crystal; symmetry; theory; result
Mg4Ir2Au; I4/mmm; r²SCAN; "bare intraband plasma frequency ħω_p 4.68 eV; lowest principal unscreened plasma frequency 2.22 eV; lowest plasmon energy 12.05 eV; plasmonic FOM (−Re ε/Im ε) at 633 nm 0.02; percentage of solar radiation absorbed by an opaque slab 41 %; visible light transmittance of a 10 nm film 29 %"
Zr4RhCu; Cmmm; r²SCAN; "bare intraband plasma frequency ħω_p 3.54 eV; lowest principal unscreened plasma frequency 3.28 eV; lowest plasmon energy 14.93 eV; plasmonic FOM (−Re ε/Im ε) at 633 nm 0.17; percentage of solar radiation absorbed by an opaque slab 37 %; visible light transmittance of a 10 nm film 18 %"
LaNi3Ga2; P6/mmm; r²SCAN; "bare intraband plasma frequency ħω_p 4.90 eV; lowest principal unscreened plasma frequency 3.51 eV; lowest plasmon energy 13.83 eV; plasmonic FOM (−Re ε/Im ε) at 633 nm 0.29; percentage of solar radiation absorbed by an opaque slab 41 %; visible light transmittance of a 10 nm film 37 %"
epsilon-Cu3Sn; Cmcm; r²SCAN; "bare intraband plasma frequency ħω_p 6.57 eV; lowest principal unscreened plasma frequency 6.12 eV; lowest plasmon energy 15.05 eV; percentage of solar radiation absorbed by an opaque slab 30 %; visible light transmittance of a 10 nm film 21 %; width of the energy range where the principal components of Re ε differ in sign 0.00 eV"
BaIrSn2Ge; I4mm; r²SCAN; "bare intraband plasma frequency ħω_p 3.50 eV; lowest principal unscreened plasma frequency 3.16 eV; lowest plasmon energy 13.01 eV; plasmonic FOM (−Re ε/Im ε) at 633 nm 0.06; percentage of solar radiation absorbed by an opaque slab 44 %; visible light transmittance of a 10 nm film 27 %"
Ti4Co3Cu; Pmmm; r²SCAN; "bare intraband plasma frequency ħω_p 4.05 eV; lowest principal unscreened plasma frequency 3.87 eV; lowest plasmon energy 15.59 eV; percentage of solar radiation absorbed by an opaque slab 48 %; visible light transmittance of a 10 nm film 25 %; width of the energy range where the principal components of Re ε differ in sign 0.00 eV"
La2MoC2; P42/mnm; r²SCAN; "bare intraband plasma frequency ħω_p 2.30 eV; lowest principal unscreened plasma frequency 0.99 eV; lowest plasmon energy 14.14 eV; percentage of solar radiation absorbed by an opaque slab 47 %; visible light transmittance of a 10 nm film 24 %; width of the energy range where the principal components of Re ε differ in sign 0.00 eV"
SrYB12; Fm-3m; r²SCAN; "bare intraband plasma frequency ħω_p 4.09 eV; lowest plasmon energy 1.56 eV; interband transition threshold 0.42 eV; energy width of the transparent range above the plasmon 0.64 eV; percentage of solar radiation absorbed by an opaque slab 60 %; visible light transmittance of a 10 nm film 79 %"